Computed values

Within r²SCAN+rVV10, C17H14S [P-1] is found to have a mean C Bader volume of 10.5 Å³, a mean H Bader volume of 6.6 Å³ and a mean S Bader volume of 27.3 Å³.